DFT results

BiSbTe3 [P21/m, no. 11]
functional: r2SCAN+D3(BJ)
volume of the conventional unit cell: 339.2 Å³
number of formula units Z: 2

chalcopyrite ZnSiP2 [I-42d, no. 122]
functional: AM05
unit-cell volume: 300.4 Å³
number of atoms in the cell: 16

WSb2S [C2/m]
functional: r²SCAN
unit cell volume (16 atoms): 389.1 Å³

FeInF6 [P-1, no. 2]
functional: r²SCAN
cell volume (Z = 1): 109.0 Å³
volume per atom: 13.63 Å³